DFT results

Crystal & Symmetry & Functional & Result \\
\hline
CoNi2AuN & P4/mmm & DFT-r2SCAN & 3d orbital population per Co atom (occupied states) 7.6; occupied Co 3d band center relative to the Fermi level -2.84 eV; 3d orbital population per Ni atom (occupied states) 8.8; occupied Ni 3d band center relative to the Fermi level -1.74 eV; 5d orbital population per Au atom (occupied states) 9.7; occupied Au 5d band center relative to the Fermi level -4.74 eV \\
TmIrGe & Pnma & DFT-r2SCAN & bulk modulus K 154 GPa \\
RbAgYF5 & C2/c & DFT-r2SCAN & b-axis hole effective mass 13 m_e; effective mass of holes in a direction inclined at 16° to [101] 14 m_e; effective mass of holes in a direction inclined at 7° to [10−1] 38 m_e \\
C26H28CdN4O8 & P-1 & r2SCAN+rVV10 & Pugh's ratio B/G 2.68; longitudinal speed of sound 4.27 km/s; transverse sound velocity 2.13 km/s; Debye velocity 2.39 km/s; Debye characteristic temperature 339 K; amorphous limit of the lattice thermal conductivity 1.1 W/m·K \\